formula, symmetry, functional, result
AgCu₂Al₃, Fmm2, r²SCAN, unit-cell volume 353.7 Å³; number of atoms in the cell 24
LuCoIn₅, P4/mmm, r2SCAN+rVV10, unit cell volume (Z = 1) 148.1 Å³
Li2PtIn, F-43m, GGA-PBEsol, cell volume (16 atoms) 249.1 Å³
Al₄TeSe₂S, P3m1, MACE-MPA-0+D3(BJ) (machine-learned potential), cell volume V 200.7 Å³; number of formula units Z 1
BaSrRu2Te2O12, C2, r2SCAN+rVV10, unit-cell volume (36 atoms) 526.2 Å³
PaOBrF₂, C2/m, r2SCAN+rVV10, cell volume (Z = 4) 425.0 Å³; volume per atom 21.25 Å³
TcRh₆Sn, P4/mmm, r²SCAN, unit cell volume (Z = 1) 115.4 Å³
NbSiC2, P3m1, optB88-vdW, cell volume 49.82 Å³; number of formula units Z 1; volume per atom 12.46 Å³